First-principles data

Within r2SCAN+U, monoclinic BiMnO(AsO4) [C2/c] is found to have a unit-cell volume of 433.6 Å³ and a number of formula units Z of 4.
Ni2In-type strontium dihydride was studied in PBEsol, where its unit-cell volume equals 79.83 Å³, its number of atoms in the cell equals 6 and its volume per atom equals 13.31 Å³.
AgZnGaS3 [C2221] was studied in r2SCAN, where its unit-cell volume equals 499.9 Å³ and its number of atoms in the cell equals 24.
Li2Pd2H3 [Cmmm] was studied in r2SCAN, where its unit-cell volume (Z = 2) equals 122.6 Å³.
rhombohedral vanadium ruthenium cobalt silicide VRuCoSi3 [R3m] was studied in HISS, where its unit-cell volume (hexagonal axes) equals 245.3 Å³ and its number of formula units Z equals 3.
rhombohedral B4N3P [R-3m] was studied in r2SCAN+D3(BJ), where its unit-cell volume (hexagonal axes, Z = 6) equals 532.2 Å³.
Within PET-OMAD-S+D3(BJ) (machine-learned potential), monoclinic Ga2SeS [P21/m] is found to have a unit-cell volume of 173.3 Å³ and a number of formula units Z of 2.
Within r2SCAN, tetragonal cobalt nickel aluminum germanide Co2Ni4AlGe5 [I4/mmm] is found to have a unit-cell volume (Z = 2) of 292.9 Å³.
Within r2SCAN+rVV10, orthorhombic antimony selenide iodide (SbSeI) [Pnma] is found to have a unit-cell volume of 384.0 Å³, a number of formula units Z of 4 and a volume per atom of 32.00 Å³.
Cu16Mg7PtSi8Se24S8 [Cm] was studied in r2SCANh, where its unit-cell volume equals 2676 Å³ and its number of formula units Z equals 2.
Within PET-OMat-S (machine-learned potential), orthorhombic molybdenum boride Mo2B3 [Imm2] is found to have a unit-cell volume of 97.45 Å³, a number of atoms in the cell of 10 and a volume per atom of 9.745 Å³.
trigonal tantalum niobium nitride TaNbN2 [P31m] was studied in vdW-DF-cx, where its unit-cell volume (12 atoms) equals 137.3 Å³.
Within PBEsol, Zr4Ti2BSb2 [Amm2] is found to have a unit-cell volume (18 atoms) of 337.3 Å³ and a volume per atom of 18.74 Å³.
orthorhombic SrAl4Ga2 intermetallic [Pmm2] was studied in MACE-MPA-0 (machine-learned potential), where its unit-cell volume (Z = 1) equals 150.3 Å³ and its volume per atom equals 21.47 Å³.
tetragonal Ti5Nb2Pd intermetallic [I4/mmm] was studied in r2SCAN, where its unit-cell volume equals 268.3 Å³ and its number of formula units Z equals 2.
orthorhombic AlBSb2 [Pmn21] was studied in LDA, where its unit-cell volume equals 179.4 Å³ and its number of formula units Z equals 2.